{"compound": "triclinic AuZnF₅", "space_group": "P1̄, No. 2", "method": "Meep, on r2SCAN with the gap of HSE06", "wire-grid polarisation extinction ratio for 193 nm light [dB]": 4.8, "wire grid polarizer transmission (193 nm) [%]": 70}
{"compound": "triclinic Na₃Se₄", "space_group": "P1, No. 1", "method": "Meep, on r2SCAN+rVV10 with the gap of HSE06", "wire-grid polarisation extinction ratio for 193 nm light [dB]": 45.3, "wire grid polarizer transmission (193 nm) [%]": 28}
{"compound": "rhombohedral In₄CdSb₄Se", "space_group": "R3m, No. 160", "method": "Meep, on r2SCAN+rVV10 with the gap of HSE06", "wire-grid polarisation extinction ratio for 193 nm light [dB]": 13.1, "wire grid polarizer transmission (193 nm) [%]": 29}
{"compound": "cubic InSrBaSbO₆", "space_group": "F4̄3m, No. 216", "method": "Meep, on r2SCAN with the gap of HSE06", "wire-grid polarisation extinction ratio for 193 nm light [dB]": 6.2, "wire grid polarizer transmission (193 nm) [%]": 68}
{"compound": "Ag2Au3Ga", "space_group": "C2/c", "method": "Meep, on r2SCAN", "wire-grid polarisation extinction ratio for 193 nm light [dB]": 14.9, "wire grid polarizer transmission (193 nm) [%]": 25}
{"compound": "orthorhombic Au₆Pt₂Pd₁₉O₃₀", "space_group": "Cmmm, No. 65", "method": "Meep, on r2SCAN", "wire-grid polarisation extinction ratio for 193 nm light [dB]": 28.0, "wire grid polarizer transmission (193 nm) [%]": 28}
{"compound": "cubic Pt₅Co₂₄", "space_group": "I4̄3m, No. 217", "method": "Meep, on r2SCAN", "wire-grid polarisation extinction ratio for 193 nm light [dB]": 11.6, "wire grid polarizer transmission (193 nm) [%]": 24}